Task: estimate the r²SCAN+D3(BJ) result for tetragonal Fr2CsBiH2F4 (#139).
Answer: formation energy from the elements -1.8 eV/atom

Task: estimate the DFT (PBEsol) result for hexagonal Hf2OsAl3 (#194).
Answer: formation energy from the elements -0.6 eV/atom

Task: estimate the optB88-vdW result for monoclinic TiPt2S2Se4 (#8).
Answer: formation energy from the elements -0.7 eV/atom

Task: estimate the DFT (PBEsol) result for rhombohedral CaYB2Se6 (#148).
Answer: formation energy from the elements -0.7 eV/atom

Task: estimate the DFT (PBEsol) result for trigonal AgAuIn2 (#164).
Answer: formation energy from the elements -0.1 eV/atom

Task: estimate the DFT (r2SCAN) result for orthorhombic Y2CuSb (#38).
Answer: formation energy from the elements -0.8 eV/atom

Q: What does DFT-LDA give for orthorhombic Ca2Al2Se5 (#46)?
A: The formation energy from the elements is -1.3 eV/atom.

Q: What does DFT (r2SCAN) give for monoclinic K2MgFe(CN)6 (#14)?
A: The formation energy from the elements is -0.4 eV/atom.

Task: estimate the DFT (r2SCAN) result for tetragonal Zr4Co3Al16 (#123).
Answer: formation energy from the elements -0.5 eV/atom

Q: What does DFT (r2SCAN) give for trigonal ScNb3Fe8 (#156)?
A: The formation energy from the elements is -0.1 eV/atom.

Q: What does r²SCAN+U give for LiMoO2 (Fd-3m)?
A: The formation energy from the elements is -2.1 eV/atom.

Q: What does DFT (PBEsol) give for cubic indium tantalate (#216)?
A: The formation energy from the elements is -2.2 eV/atom.

Q: What does DFT (r2SCAN) give for Cs3Ga4Al5 (I-4m2)?
A: The formation energy from the elements is -0.1 eV/atom.

Task: estimate the DFT (r2SCAN) result for PdAuZn6 (C2/m).
Answer: formation energy from the elements -0.2 eV/atom

Task: estimate the DFT (r2SCAN) result for orthorhombic WMoCr (#38).
Answer: formation energy from the elements 0.1 eV/atom

Task: estimate the r²SCAN+U result for trigonal AgCuMnCl6 (#163).
Answer: formation energy from the elements -0.9 eV/atom

Task: estimate the DFT (r2SCAN) result for Na4Ga3Si3O12Br sodalite.
Answer: formation energy from the elements -2.5 eV/atom

Q: What does r²SCAN+rVV10 give for triclinic C24H20N2O6 (#2)?
A: The formation energy from the elements is -0.3 eV/atom.

Task: estimate the r²SCANh result for monoclinic NaNbO2F2 (#4).
Answer: formation energy from the elements -3.1 eV/atom

Q: What does DFT-LDA give for tetragonal SbAsO4 (#88)?
A: The formation energy from the elements is -1.4 eV/atom.

Q: What does DFT (r2SCAN) give for Cr3Si-type Nb3Sb?
A: The formation energy from the elements is -0.4 eV/atom.

Q: What does r²SCAN+rVV10 give for AgYTe2 (R3m)?
A: The formation energy from the elements is -0.8 eV/atom.

Q: What does DFT (r2SCAN) give for BaSrAg2Te2F2 (P4mm)?
A: The formation energy from the elements is -2.2 eV/atom.

Task: estimate the DFT (PBEsol) result for monoclinic Sn2GeC5 (#6).
Answer: formation energy from the elements 1.1 eV/atom